Formula; Space group; System; Method; Surface energy [J/m2]
SrMgGe (001) surface; Pnma; terminated by Sr over Ge; DFT-r2SCAN; 0.77